| Crystal | Symmetry | Theory | Energy of the cheapest swap of two unlike atoms [eV] |
|---|---|---|---|
| SrHf4N5 | I4/m | r2SCAN meta-GGA | -1.14 |
| CsTl₂BS₃ | #11 | r²SCAN+rVV10 | 0.24 |